Ti-Rh-Ga compound Ti₆RhGa₅ (Immm, #71) | DFT (r2SCAN) | bulk modulus K 132 GPa
NiAs on F-terminated diamond(001) | r²SCAN with HSE06 band edges (remark: this method failed its lab check) | ΦBn 2.11 eV | ΦBp 3.19 eV
C₈H₂Cl₂O₄Zn (P2₁/c, #14) | r²SCAN+rVV10 | area-normalized exfoliation energy 10.6 meV/Å² | exfoliation energy 8 meV/atom | monolayer ionization potential 6.60 eV | monolayer electron affinity 3.36 eV | layer thickness z_max − z_min from atomic coordinates 14.71 angstrom
ScCoSr₂PO₃ (P4/nmm, #129), T = 300 K | DFT (r2SCAN) | cubic-to-harmonic force ratio in percent at classical thermal displacements 16 | percentage of the inverse lifetime of heat-carrying phonons due to four-phonon collisions 23 | wave-like tunneling share of κL in percent 16
melt-quenched amorphous Si₀.₇Ca₀.₃Ox | r²SCAN+rVV10 (remark: a learned potential made the glass) | k_min(300 K) in the Cahill-Pohl model 0.99 W m⁻¹ K⁻¹ | Cahill–Pohl κ_min in the high-temperature limit 1.1 W m⁻¹ K⁻¹ | vL 5.44 km s⁻¹ | shear sound velocity 3.18 km s⁻¹
monoclinic lutetium nickelate, T = 600 K | r²SCAN+U | phonon thermal conductivity in the a direction inside one 100 nm grain 2.4 W m⁻¹ K⁻¹ | κL ∥ b (within one 100 nm grain) 2.8 W m⁻¹ K⁻¹ | lattice contribution to the thermal conductivity along c within one grain of size 100 nm 2.5 W m⁻¹ K⁻¹
MgGa2S4 (P-42m) | DFT (r2SCAN) | ΔE(VB1–VB2) 0.00 eV
CdGaNO (Pca21) | DFT (PBEsol) | computed largest gap near EF 0.538 eV | computed electronic gap between occupied and empty levels 0.538 eV
rubidium osmium chloride Rb₃OsCl₈ (P6₃mc, #186) | r²SCAN+rVV10 | magnetic moment 0.25 Bohr magnetons per atom
Sn₂SSe (C2/m, #12) | DFT (PBEsol) | E_f -0.45 eV atom⁻¹
Ge2S3 (Pnma), electrons | r²SCAN + SOC (remark: The undoped crystal's own electrons and holes change the coefficient by 10 μV/K or more up to 10¹⁸ per cm³ at 600 K and up to 10¹⁹ at 900 K, and the second set's often at heavier doping and lower temperature too. Those values hang on the gap, and on giving electrons and holes the same relaxation time. r2SCAN usually makes a gap too narrow. HSE06 gives these bands a gap of 0.99 eV) | thermoelectric power (TEP) at 600 K with doping of 1e+18 per cubic centimetre -379 uV/K | thermoelectric power (TEP) at 600 K with doping of 1e+19 per cubic centimetre -471 uV/K | thermoelectric power (TEP) at 600 K with doping of 1e+20 per cubic centimetre -281 uV/K | thermoelectric power (TEP) at 600 K with doping of 1e+21 per cubic centimetre -95 uV/K
melt-quenched amorphous SiCNH (atomic ratio Si:C:N:H = 29:14:27:30, 2.212 g/cc) | r²SCAN+rVV10 (remark: a learned potential made the glass) | Young modulus 123.883 GPa | mean bond length ⟨d⟩ 1.792 angstrom | formation energy -0.489 eV atom⁻¹ | P -1.887 GPa
Ti3P (P42/n), (100) surface, ending in Ti over P and Ti | DFT (r2SCAN) | mean in-plane tensile surface stress 1.3 N/m
Ag₃NiP₂O₈ (C2/m, #12) | hybrid DFT (HSE06) | max abs(m) in Ni atomic spheres 1.75 Bohr magnetons | max abs(m) in Ag atomic spheres 0.40 Bohr magnetons | max abs(m) in O atomic spheres 0.11 Bohr magnetons
rhodium silver germanide Rh₂AgGe (Fm3̄m, #225) | hybrid DFT (HSE06) | softest optical mode frequency at q = 0 (negative if unstable) 149.6 1/cm
Sc-Fe-Al compound ScFeAl (Amm2, #38), neutral vacancy on the Fe sublattice (V_Fe) (site 1 of 3), calculated in a cell of 36 atoms | DFT (PBEsol) | DOS near EF (about ±0.4 eV) 0.919 states/eV per atom | spin polarisation of the electronic states near the Fermi level -18.44 % | total spin magnetic moment of the cell 13.1 Bohr magnetons | largest local spin magnetic moment μ_spin 1.624 Bohr magnetons